Simulation summary

[r2SCAN meta-GGA] Fe2RhTi3 in P4/mmm: unscreened plasma energy of free electrons = 4.32 eV, lowest plasmon = 14.18 eV, sunlight absorbed by an opaque piece = 43 %, daylight through a 10 nm film = 23 %, width of hyperbolic range = 0.00 eV, mean interband ε2 from 800 to 2500 nm = 35
[r2SCAN meta-GGA] La3Ni2IrZn3 in P-62m: unscreened plasma energy of free electrons = 3.40 eV, least unscreened plasma energy over polarisations = 3.21 eV, lowest plasmon = 12.31 eV, plasmonic quality −ε1/ε2 at 633 nm = 0.36, sunlight absorbed by an opaque piece = 37 %, daylight through a 10 nm film = 28 %
[r2SCAN meta-GGA] Pt12In3Ge in P4/mmm: unscreened plasma energy of free electrons = 3.52 eV, least unscreened plasma energy over polarisations = 3.11 eV, lowest plasmon = 22.84 eV, sunlight absorbed by an opaque piece = 40 %, daylight through a 10 nm film = 11 %, width of hyperbolic range = 0.00 eV
[r²SCAN+rVV10] AgNb2Se4 in P3m1: unscreened plasma energy of free electrons = 2.34 eV, least unscreened plasma energy over polarisations = 1.44 eV, lowest plasmon = 0.74 eV, width of clear window above plasmon = 0.32 eV, sunlight absorbed by an opaque piece = 66 %, daylight through a 10 nm film = 39 %
[r2SCAN meta-GGA] Co2Mn in P-3m1: unscreened plasma energy of free electrons = 6.25 eV, lowest plasmon = 15.58 eV, plasmonic quality −ε1/ε2 at 633 nm = 0.25, sunlight absorbed by an opaque piece = 35 %, daylight through a 10 nm film = 25 %, width of hyperbolic range = 0.00 eV
[r2SCAN meta-GGA] Al3PdSc in Pnma: unscreened plasma energy of free electrons = 3.74 eV, least unscreened plasma energy over polarisations = 2.37 eV, lowest plasmon = 15.44 eV, plasmonic quality −ε1/ε2 at 633 nm = 0.05, sunlight absorbed by an opaque piece = 41 %, daylight through a 10 nm film = 24 %
[r2SCAN meta-GGA] In4LaNi in Pmma: unscreened plasma energy of free electrons = 3.16 eV, least unscreened plasma energy over polarisations = 2.45 eV, lowest plasmon = 11.87 eV, plasmonic quality −ε1/ε2 at 633 nm = 0.34, sunlight absorbed by an opaque piece = 37 %, daylight through a 10 nm film = 20 %
[r2SCAN meta-GGA] Heusler LiAg2In in Fm-3m: unscreened plasma energy of free electrons = 8.33 eV, lowest plasmon = 2.63 eV, width of clear window above plasmon = 0.00 eV, plasmonic quality −ε1/ε2 at 633 nm = 5.4, sunlight absorbed by an opaque piece = 19 %, daylight through a 10 nm film = 62 %
[r2SCAN meta-GGA] CoNiPd2 in P4/mmm: unscreened plasma energy of free electrons = 6.55 eV, least unscreened plasma energy over polarisations = 6.27 eV, plasmonic quality −ε1/ε2 at 633 nm = 0.57, sunlight absorbed by an opaque piece = 30 %, daylight through a 10 nm film = 20 %, width of hyperbolic range = 0.00 eV
[r2SCAN meta-GGA] GaGePt4Sc2 in Amm2: unscreened plasma energy of free electrons = 3.50 eV, least unscreened plasma energy over polarisations = 2.54 eV, lowest plasmon = 13.79 eV, sunlight absorbed by an opaque piece = 49 %, daylight through a 10 nm film = 23 %, width of hyperbolic range = 0.00 eV
[r2SCAN meta-GGA] MgZrPdAg in F-43m: unscreened plasma energy of free electrons = 4.74 eV, lowest plasmon = 12.05 eV, plasmonic quality −ε1/ε2 at 633 nm = 0.13, sunlight absorbed by an opaque piece = 42 %, daylight through a 10 nm film = 36 %, mean interband ε2 from 800 to 2500 nm = 26
[r2SCAN meta-GGA] CuHoP2 in P4/nmm: unscreened plasma energy of free electrons = 5.27 eV, least unscreened plasma energy over polarisations = 1.23 eV, lowest plasmon = 18.10 eV, sunlight absorbed by an opaque piece = 47 %, daylight through a 10 nm film = 37 %, width of hyperbolic range = 1.06 eV
[r2SCAN meta-GGA] Ni4ZnGa in C2/m: unscreened plasma energy of free electrons = 5.26 eV, least unscreened plasma energy over polarisations = 5.00 eV, lowest plasmon = 16.23 eV, plasmonic quality −ε1/ε2 at 633 nm = 0.51, sunlight absorbed by an opaque piece = 37 %, daylight through a 10 nm film = 34 %
[r2SCAN meta-GGA] Pt4Sn3Sr2Zn in P-4m2: unscreened plasma energy of free electrons = 4.46 eV, least unscreened plasma energy over polarisations = 3.45 eV, lowest plasmon = 12.10 eV, plasmonic quality −ε1/ε2 at 633 nm = 0.41, sunlight absorbed by an opaque piece = 36 %, daylight through a 10 nm film = 34 %
[r2SCAN meta-GGA] LuRu2Si2 in I4/mmm: unscreened plasma energy of free electrons = 4.68 eV, least unscreened plasma energy over polarisations = 4.32 eV, lowest plasmon = 18.46 eV, sunlight absorbed by an opaque piece = 47 %, daylight through a 10 nm film = 31 %, width of hyperbolic range = 0.00 eV
[r2SCAN meta-GGA] AgGa2Al9 in P4/mmm: unscreened plasma energy of free electrons = 9.62 eV, least unscreened plasma energy over polarisations = 8.55 eV, lowest plasmon = 15.07 eV, plasmonic quality −ε1/ε2 at 633 nm = 3.0, sunlight absorbed by an opaque piece = 8 %, daylight through a 10 nm film = 10 %
[r2SCAN meta-GGA] CaGa3Th in Cmcm: unscreened plasma energy of free electrons = 2.65 eV, least unscreened plasma energy over polarisations = 1.36 eV, lowest plasmon = 13.63 eV, sunlight absorbed by an opaque piece = 46 %, daylight through a 10 nm film = 21 %, width of hyperbolic range = 0.01 eV
[r2SCAN meta-GGA] Ge3Rh2 in C2/m: unscreened plasma energy of free electrons = 3.75 eV, least unscreened plasma energy over polarisations = 2.89 eV, lowest plasmon = 19.37 eV, sunlight absorbed by an opaque piece = 49 %, daylight through a 10 nm film = 21 %, width of hyperbolic range = 0.00 eV
[r2SCAN meta-GGA] ScRu6Al5 in Immm: unscreened plasma energy of free electrons = 5.13 eV, least unscreened plasma energy over polarisations = 4.72 eV, lowest plasmon = 20.36 eV, plasmonic quality −ε1/ε2 at 633 nm = 0.57, sunlight absorbed by an opaque piece = 36 %, daylight through a 10 nm film = 52 %
[r2SCAN meta-GGA] Mn3Si4 in I4/mmm: unscreened plasma energy of free electrons = 2.93 eV, least unscreened plasma energy over polarisations = 1.36 eV, lowest plasmon = 23.64 eV, sunlight absorbed by an opaque piece = 55 %, daylight through a 10 nm film = 22 %, width of hyperbolic range = 0.00 eV
[r2SCAN meta-GGA] Au3CaGa3 in P21/m: unscreened plasma energy of free electrons = 4.22 eV, least unscreened plasma energy over polarisations = 3.22 eV, lowest plasmon = 12.36 eV, plasmonic quality −ε1/ε2 at 633 nm = 0.93, sunlight absorbed by an opaque piece = 28 %, daylight through a 10 nm film = 26 %
[r2SCAN meta-GGA] Pa2RhC2 in I4/mmm: unscreened plasma energy of free electrons = 3.80 eV, least unscreened plasma energy over polarisations = 1.85 eV, lowest plasmon = 16.28 eV, sunlight absorbed by an opaque piece = 49 %, daylight through a 10 nm film = 19 %, width of hyperbolic range = 0.26 eV
[r2SCAN meta-GGA] Al2Cu2Y in I4/mmm: unscreened plasma energy of free electrons = 6.23 eV, least unscreened plasma energy over polarisations = 5.62 eV, lowest plasmon = 14.05 eV, plasmonic quality −ε1/ε2 at 633 nm = 0.41, sunlight absorbed by an opaque piece = 35 %, daylight through a 10 nm film = 35 %
[r2SCAN meta-GGA] IrPt in R-3m: unscreened plasma energy of free electrons = 7.95 eV, least unscreened plasma energy over polarisations = 7.06 eV, plasmonic quality −ε1/ε2 at 633 nm = 0.95, sunlight absorbed by an opaque piece = 19 %, daylight through a 10 nm film = 13 %, width of hyperbolic range = 0.00 eV
[r2SCAN meta-GGA] Ga2Si5Sr4 in P2/m: unscreened plasma energy of free electrons = 3.15 eV, least unscreened plasma energy over polarisations = 2.90 eV, lowest plasmon = 12.57 eV, sunlight absorbed by an opaque piece = 52 %, daylight through a 10 nm film = 27 %, width of hyperbolic range = 0.00 eV
[r2SCAN meta-GGA] Ca2HfRh5Si2 in P4/mbm: unscreened plasma energy of free electrons = 3.75 eV, least unscreened plasma energy over polarisations = 2.36 eV, lowest plasmon = 13.56 eV, plasmonic quality −ε1/ε2 at 633 nm = 0.03, sunlight absorbed by an opaque piece = 46 %, daylight through a 10 nm film = 36 %
[r2SCAN meta-GGA] Ir4Si3Sn in Pm: unscreened plasma energy of free electrons = 4.38 eV, least unscreened plasma energy over polarisations = 2.41 eV, lowest plasmon = 21.29 eV, sunlight absorbed by an opaque piece = 52 %, daylight through a 10 nm film = 31 %, width of hyperbolic range = 0.23 eV
[r2SCAN meta-GGA] CaRhPtAl5 in Imm2: unscreened plasma energy of free electrons = 4.79 eV, least unscreened plasma energy over polarisations = 4.12 eV, lowest plasmon = 15.80 eV, plasmonic quality −ε1/ε2 at 633 nm = 0.37, sunlight absorbed by an opaque piece = 36 %, daylight through a 10 nm film = 30 %
[r²SCAN+rVV10] Sc6Bi3Sb2Te in C2/m: unscreened plasma energy of free electrons = 3.07 eV, least unscreened plasma energy over polarisations = 2.99 eV, lowest plasmon = 15.70 eV, sunlight absorbed by an opaque piece = 57 %, daylight through a 10 nm film = 29 %, width of hyperbolic range = 0.00 eV
[r2SCAN meta-GGA] double hexagonal close-packed yttrium: unscreened plasma energy of free electrons = 2.40 eV, least unscreened plasma energy over polarisations = 1.80 eV, lowest plasmon = 12.05 eV, plasmonic quality −ε1/ε2 at 633 nm = 0.08, sunlight absorbed by an opaque piece = 45 %, daylight through a 10 nm film = 30 %
[r2SCAN meta-GGA] BaIn2Pd2 in I4/mmm: unscreened plasma energy of free electrons = 4.29 eV, least unscreened plasma energy over polarisations = 1.89 eV, lowest plasmon = 10.09 eV, plasmonic quality −ε1/ε2 at 633 nm = 1.1, sunlight absorbed by an opaque piece = 33 %, daylight through a 10 nm film = 47 %
[r2SCAN meta-GGA] MoPtTa6 in I4/mmm: unscreened plasma energy of free electrons = 4.78 eV, least unscreened plasma energy over polarisations = 4.02 eV, lowest plasmon = 22.98 eV, plasmonic quality −ε1/ε2 at 633 nm = 0.10, sunlight absorbed by an opaque piece = 36 %, daylight through a 10 nm film = 18 %